{"compound": "Zr₂InN", "space_group": "P6₃/mmc, No. 194", "method": "r²SCAN", "⟨ε2^inter⟩ (λ = 800–2500 nm)": 27.3, "mean absorption cross section per unit volume of a small sphere in water at wavelengths from 700 to 1350 nm [μm² per μm³]": 4.8, "mean absorption cross section per unit volume of a small sphere in water at wavelengths from 400 to 700 nm [μm² per μm³]": 14.5}